Simulation summary

- SrCaMgN6C6O6 (space group R3): HISS hole mass (harmonic mean over directions) 2.479 m_e, shear modulus (Hill average) 40.24 GPa, Young's modulus (Hill average) 102.2 GPa, highest zone-centre vibration of the computed cell 1660 cm⁻¹, energy of mixing from Ca2MgN6C6O6 and Sr2MgN6C6O6 in the R-3 structure 2.079 meV/atom, Poisson's ratio (Hill average) 0.270
- PO2 (space group P2_1/c): r²SCAN+rVV10 hole mass (harmonic mean over directions) 1.760 m_e
- BaCdH2O2At2 (space group Cm): rMGGAC (remark: doubtful) hole mass (harmonic mean over directions) 1.277 m_e
- Ge2SSe (space group Pmn2_1), -0.8% biaxial strain parallel to (010): rev-vdW-DF2 hole mass (harmonic mean over directions) 0.276 m_e, energy relative to the unstrained cell 1.029 meV/atom, mean in-plane stress, positive in tension -0.824 GPa